PBEsol gives rhombohedral Sc2N (#166) a direction-averaged resistivity scaling figure of merit (ρ0λ) of 12.90 10⁻¹⁶ Ω m², a resistivity–mean free path product in the basal plane of 9.572 10⁻¹⁶ Ω m², a ρλ along the c-axis of 42.48 10⁻¹⁶ Ω m², a ν_VRH of 0.261, a longitudinal sound speed in the polycrystalline material of 7.089 km/s and a polycrystalline shear wave velocity of 4.029 km/s.

r2SCAN gives tetragonal GdAgS2 (#92) a m*_DOS (electrons) of 7.1 m_e, a conduction-band effective DOS at room temperature of 4.8e+20 per cm³, a separation between the lowest conduction band and the next one of the same spin of 0.00 eV, a hole mass of 1.4 m_e, a mh* (DOS) of 2.4 m_e and an effective valence band density of states (300 K) of 9.6e+19 per cm³.